the (001) K2CdSb(SH)S3 surface (P-1, No. 2) (K termination above Sb) was studied in r2SCAN+rVV10, where its empty surface states below conduction bottom equals 0.21 eV and its tensile surface stress averaged over directions equals -0.3 N/m. Within DFT-r2SCAN, the (100) InPS4 surface (I-4, No. 82) (S termination above S and InP) is found to have an empty surface states below conduction bottom of 0.41 eV and a tensile surface stress averaged over directions of -0.3 N/m. Within r2SCAN+rVV10, the (010) La3SbS6 surface (Cmc21, No. 36) (Sb termination above 2 S, S and 3 La) is found to have an empty surface states below conduction bottom of 0.93 eV and a tensile surface stress averaged over directions of -0.1 N/m. the (110) Ni(BF4)F surface (C2/c, No. 15) (F termination above B, F and F) was studied in r2SCAN+U, where its empty surface states below conduction bottom equals 0.39 eV and its tensile surface stress averaged over directions equals 0.3 N/m. Within DFT-r2SCAN, the (101) surface of Si2BP (I-42d) (ending in half a plane of Si over P) is found to have an empty surface states below conduction bottom of 0.29 eV and a tensile surface stress averaged over directions of 4.4 N/m. Within DFT-r2SCAN, the (210) surface of ZnO2 (Pa-3) (ending in half a plane of O over half a plane of Zn, half a plane of O and O) is found to have an empty surface states below conduction bottom of 0.47 eV and a tensile surface stress averaged over directions of 1.9 N/m.